Calculated properties

## C29H29NO8S2 (space group P1)
r²SCAN+rVV10 results
single-crystal elastic constant C24: 1.4 GPa
single-crystal elastic constant C25: 0.4 GPa
single-crystal elastic constant C26: -2.0 GPa
single-crystal elastic constant C34: -0.3 GPa
single-crystal elastic constant C35: 1.0 GPa
single-crystal elastic constant C36: 0.5 GPa

## C<sub>14</sub>H<sub>28</sub>N<sub>4</sub>O<sub>18</sub>S<sub>2</sub>V<sub>2</sub> (space group P-1, triclinic)
r²SCAN+rVV10 results
single-crystal elastic constant C11: 33.1 GPa
single-crystal elastic constant C12: 21.2 GPa
single-crystal elastic constant C13: 17.0 GPa
single-crystal elastic constant C22: 38.6 GPa
single-crystal elastic constant C23: 22.7 GPa
single-crystal elastic constant C33: 37.4 GPa

## Mo5 V2 W5 (space group C2/m, monoclinic)
r2SCAN results
single-crystal elastic constant C46: 17.5 GPa

## Ge1 Ru6 Ta5 (space group Immm, orthorhombic)
r2SCAN results
single-crystal elastic constant C44: 79.3 GPa
single-crystal elastic constant C55: 114 GPa
single-crystal elastic constant C66: 107 GPa

## Hf3 Mn4 P4 (space group Immm, orthorhombic)
r2SCAN results
single-crystal elastic constant C44: 91.8 GPa
single-crystal elastic constant C55: 101 GPa
single-crystal elastic constant C66: 111 GPa

## Ag1 Cu2 S4 Ta1 (space group I-42m, tetragonal)
r2SCAN results
single-crystal elastic constant C11: 94.6 GPa
single-crystal elastic constant C12: 63.9 GPa
single-crystal elastic constant C13: 66.3 GPa
single-crystal elastic constant C33: 95.7 GPa
single-crystal elastic constant C44: 20.0 GPa
single-crystal elastic constant C66: 24.2 GPa

## Au3 Mg4 Pd2 (space group C2/m, monoclinic)
r2SCAN results
single-crystal elastic constant C46: -3.9 GPa

## La4IrTe3 (space group Cmmm)
r²SCAN+rVV10 results
single-crystal elastic constant C11: 88.1 GPa
single-crystal elastic constant C13: 55.8 GPa
single-crystal elastic constant C33: 100 GPa
single-crystal elastic constant C44: 20.2 GPa